At the r2SCAN meta-GGA level, Ba3Sr2Si2N6 in C2/c shows a constant-volume heat capacity at 50 K of 69 J/(mol K), a constant-volume heat capacity at 100 K of 135 J/(mol K), a constant-volume heat capacity at 200 K of 211 J/(mol K), a constant-volume heat capacity at 298 K of 254 J/(mol K), a constant-volume heat capacity at 600 K of 302 J/(mol K) and a constant-volume heat capacity at 1000 K of 316 J/(mol K).
At the r²SCAN+rVV10 level, PbZrO3 in R-3 shows a constant-volume heat capacity at 50 K of 26.0 J/(mol K), a constant-volume heat capacity at 100 K of 51.0 J/(mol K), a constant-volume heat capacity at 200 K of 85.0 J/(mol K), a constant-volume heat capacity at 298 K of 102.0 J/(mol K), a constant-volume heat capacity at 600 K of 118.0 J/(mol K) and a constant-volume heat capacity at 1000 K of 122.0 J/(mol K).
At the r²SCAN+rVV10 level, S4TiZr in P2/m shows a constant-volume heat capacity at 50 K of 27.6 J/(mol K), a constant-volume heat capacity at 100 K of 71.4 J/(mol K), a constant-volume heat capacity at 200 K of 118.8 J/(mol K), a constant-volume heat capacity at 298 K of 134.4 J/(mol K), a constant-volume heat capacity at 600 K of 145.8 J/(mol K) and a constant-volume heat capacity at 1000 K of 148.2 J/(mol K).
At the r²SCAN+U level, As2Co2O8Sr in P-1 shows a constant-volume heat capacity at 50 K of 47 J/(mol K), a constant-volume heat capacity at 100 K of 114 J/(mol K), a constant-volume heat capacity at 200 K of 198 J/(mol K), a constant-volume heat capacity at 298 K of 243 J/(mol K), a constant-volume heat capacity at 600 K of 296 J/(mol K) and a constant-volume heat capacity at 1000 K of 313 J/(mol K).
According to r2SCAN meta-GGA, AuCuIn2S4 in Fmm2 has a constant-volume heat capacity at 50 K of 72.0 J/(mol K), a constant-volume heat capacity at 100 K of 119.2 J/(mol K), a constant-volume heat capacity at 200 K of 168.0 J/(mol K), a constant-volume heat capacity at 298 K of 184.0 J/(mol K), a constant-volume heat capacity at 600 K of 195.2 J/(mol K) and a constant-volume heat capacity at 1000 K of 198.4 J/(mol K).
According to r2SCAN meta-GGA, GeO6ScTa in P4_2nm has a constant-volume heat capacity at 50 K of 17.1 J/(mol K), a constant-volume heat capacity at 100 K of 55.8 J/(mol K), a constant-volume heat capacity at 200 K of 125.1 J/(mol K), a constant-volume heat capacity at 298 K of 164.7 J/(mol K), a constant-volume heat capacity at 600 K of 205.2 J/(mol K) and a constant-volume heat capacity at 1000 K of 216.9 J/(mol K).
According to r2SCAN meta-GGA, Pd3Rb2S4 in Fmmm has a constant-volume heat capacity at 50 K of 80.1 J/(mol K), a constant-volume heat capacity at 100 K of 137.7 J/(mol K), a constant-volume heat capacity at 200 K of 191.7 J/(mol K), a constant-volume heat capacity at 298 K of 207.9 J/(mol K), a constant-volume heat capacity at 600 K of 220.5 J/(mol K) and a constant-volume heat capacity at 1000 K of 223.2 J/(mol K).
At the r²SCAN+rVV10 level, lithium tartrate (C4H4Li2O6) in C222_1 shows a constant-volume heat capacity at 50 K of 29 J/(mol K), a constant-volume heat capacity at 100 K of 69 J/(mol K), a constant-volume heat capacity at 200 K of 133 J/(mol K), a constant-volume heat capacity at 298 K of 184 J/(mol K), a constant-volume heat capacity at 600 K of 280 J/(mol K) and a constant-volume heat capacity at 1000 K of 334 J/(mol K).